DFT results

H4 Li1 N1 S4 W1 [I$\bar{4}$]
functional: PET-MAD-S 1.6+D3(BJ) (machine-learned potential)
cell volume V (22 atoms): 368.9 Å³
volume per atom: 16.77 Å³

B32 LiZn
functional: DFT (r2SCAN)
cell volume: 226.8 Å³
number of formula units Z: 8

As1 Hf1 Th1 [I4/mmm]
functional: DFT (r2SCAN)
conventional cell volume: 283.8 Å³
number of formula units Z: 4

Nb2SnS2Se4 [P3m1]
functional: r2SCAN+D3(BJ)-ATM
unit cell volume (Z = 1): 203.6 Å³

Ge1 O4 Sn1 [Cmmm]
functional: rigid-ion Morse (force field)
conventional cell volume: 127.6 Å³
number of formula units Z: 2

Bi5SbS3Te6 [Cm]
functional: rVV10
unit-cell volume (Z = 2): 988.9 Å³

Hf1 S1 [P6$_3$/mmc]
functional: AM05+SOC
unit-cell volume (Z = 2): 65.42 Å³
volume per atom: 16.35 Å³

PbSrHf2O6 [P4/mmm]
functional: DFT (PBE)
cell volume V (Z = 1): 143.6 Å³

As1 Te2 [P$\bar{3}$m1]
functional: hybrid DFT (HSE06)
unit cell volume: 81.91 Å³
number of formula units Z: 1
volume per atom: 27.30 Å³

Zn$_2$SiO$_4$ phase II
functional: DFT (r2SCAN)
unit-cell volume (Z = 4): 318.3 Å³

cubic CdS [F$\bar{4}$3m]
functional: PBEsol0
cell volume (Z = 4): 197.0 Å³

ZnNbCu4 [F-43m]
functional: hybrid DFT (HSE06)
volume of the unit cell: 319.7 Å³
number of atoms in the cell: 24
volume per atom: 13.32 Å³

HgZn4Cl6 [P2221]
functional: r2SCAN+rVV10
unit cell volume: 528.0 Å³
number of atoms in the cell: 22

Ca3As2 [P-3m1]
functional: DFT (r2SCAN)
remark: doubtful: it relaxed to a cell whose proportions differ from the given one's by over 8%
conventional cell volume (5 atoms): 142.7 Å³
volume per atom: 28.55 Å³

Ir1 Mg2 Si2 [P4/mbm]
functional: DFT (PBEsol)
conventional cell volume: 159.9 Å³
number of atoms in the cell: 10

Ag1 Pt4 [I4/m]
functional: hybrid DFT (HSE06)
cell volume: 155.6 Å³
number of formula units Z: 2

Ge3C [R3m]
functional: GFN1-xTB (tight binding)
cell volume (hexagonal axes, 12 atoms): 223.3 Å³

Cs2 Cu3 Se3 [P4/nmm]
functional: DFT (r2SCAN)
cell volume (16 atoms): 408.6 Å³

Sr5Cd [P4/mmm]
functional: DFT (LDA)
unit-cell volume: 239.3 Å³
number of atoms in the cell: 6

Cd2Zn3S2Se3 [R3m]
functional: hybrid DFT (HSE06)
cell volume V (hexagonal axes): 721.8 Å³
number of formula units Z: 3

K1 Li2 P1 S4 [I$\bar{4}$2m]
functional: DFT (LDA)
cell volume V (16 atoms): 318.4 Å³

Al2 B1 Mn1 [Cmcm]
functional: DFT (r2SCAN)
cell volume V (Z = 4): 187.8 Å³

In1 Ru3 Ti2 [P4/mmm]
functional: DFT (r2SCAN)
unit cell volume: 90.49 Å³
number of atoms in the cell: 6
volume per atom: 15.08 Å³

Ga1 In3 N4 [Cm]
functional: PET-OMAD-S (machine-learned potential)
unit-cell volume: 231.0 Å³
number of formula units Z: 2
volume per atom: 14.44 Å³